Simulation summary

r2SCAN gives AuAg4 (Ccce) a unit cell volume of 388.2 Å³ and a number of formula units Z of 4.
r2SCAN predicts that LiMoSe2 (R-3m) has a unit cell volume (hexagonal axes) of 214.7 Å³, a number of atoms in the cell of 12 and a volume per atom of 17.89 Å³.
PBEsol gives Ge3C5 (Cm) a unit cell volume (Z = 2) of 165.5 Å³.
PET-OMat-S+D3(BJ) (machine-learned potential) gives Na3AsS4 (P-421c) a unit cell volume of 334.4 Å³ and a number of atoms in the cell of 16.
PBEsol predicts that ordered Si0.5Sn0.5 (Fm-3m) has a unit cell volume of 173.7 Å³, a number of atoms in the cell of 8 and a volume per atom of 21.72 Å³.
r2SCAN predicts that Zr2CoPTe (P63/mmc) has a unit cell volume of 187.2 Å³ and a number of atoms in the cell of 10.
PBE gives KSiF5 (P63/mmc) a unit cell volume (Z = 2) of 412.7 Å³.
r2SCAN gives InSbSe2 (R3m) a unit cell volume (hexagonal axes) of 349.0 Å³ and a number of formula units Z of 3.
r2SCAN predicts that ScSb2Se3SBr (Cm) has a unit cell volume (16 atoms) of 430.2 Å³.
rev-vdW-DF2 gives InGa3Se2S2 (P3m1) a unit cell volume of 197.6 Å³, a number of formula units Z of 1 and a volume per atom of 24.70 Å³.
PBEsol+U predicts that MgMnSeTe (Pmm2) (remark: not the ground state) has a unit cell volume of 117.0 Å³, a number of formula units Z of 1 and a volume per atom of 29.25 Å³.
SevenNet-l3i5 (machine-learned potential) gives SnBrCl (P4/nmm) a unit cell volume (Z = 2) of 183.0 Å³ and a volume per atom of 30.50 Å³.
CHGNet 0.3.0 (machine-learned potential) predicts that PbCo2TiO6 (R3) has a unit cell volume (hexagonal axes, Z = 3) of 348.1 Å³.
PBEsol gives WRuN (P4/nmm) a unit cell volume (Z = 2) of 68.08 Å³ and a volume per atom of 11.35 Å³.
HSE06 gives cubic perovskite SrMnO3 a unit cell volume (5 atoms) of 54.00 Å³.
HSE06 gives MnGaVO4(AsO4) (P1) a unit cell volume (12 atoms) of 199.8 Å³.
WC gives SnOS (P4/nmm) a unit cell volume of 94.88 Å³ and a number of formula units Z of 2.
PBEsol gives BaLa2MgS5 (I4/mcm) a unit cell volume of 862.6 Å³, a number of formula units Z of 4 and a volume per atom of 23.96 Å³.
PET-OMat-S (machine-learned potential) predicts that ScMnNi3Cu3 (R3) has a unit cell volume (hexagonal axes) of 310.3 Å³ and a number of formula units Z of 3.
r²SCAN+rVV10 gives ScAcS3 (Pnma) a unit cell volume (Z = 4) of 473.2 Å³.
OFR2 predicts that SiO2 (R32) has a unit cell volume (hexagonal axes) of 431.1 Å³ and a number of atoms in the cell of 27.
r2SCAN predicts that Y2InN (P63/mmc) has a unit cell volume (Z = 2) of 169.8 Å³.
r2SCAN predicts that AgSb(SO4)2 (R-3) has a unit cell volume (hexagonal axes) of 461.9 Å³ and a number of atoms in the cell of 36.
r2SCAN gives FrIrF6 (C2/m) a unit cell volume (Z = 2) of 312.6 Å³.
r2SCAN predicts that Al3PAs2 (P63mc) has a unit cell volume of 265.0 Å³ and a number of atoms in the cell of 12.
r²SCAN+rVV10 gives Mo2CCl2 (P-3m1) a unit cell volume of 82.30 Å³ and a number of atoms in the cell of 5.
revTPSS gives NaMn2Ge2 (I4/mmm) a unit cell volume of 172.0 Å³ and a number of formula units Z of 2.
r2SCAN gives Mg3PtIn3 (P63/mmc) a unit cell volume of 296.0 Å³ and a number of atoms in the cell of 14.
SevenNet-l3i5 (machine-learned potential) predicts that LiBa2LaTi4O12 (I4/mmm) has a unit cell volume of 499.1 Å³ and a number of formula units Z of 2.
rigid-ion Morse (force field) predicts that TiO2 (P42/nmc) (remark: doubtful: it relaxed to a cell whose proportions differ from the given one's by over 8%) has a unit cell volume of 69.22 Å³ and a number of atoms in the cell of 6.
PBE predicts that Co4V4Ge7 (I4/mmm) has a unit cell volume of 803.4 Å³, a number of formula units Z of 4 and a volume per atom of 13.39 Å³.
r2SCAN gives Ti5CN4 (R-3m) a unit cell volume (hexagonal axes) of 288.0 Å³ and a number of formula units Z of 3.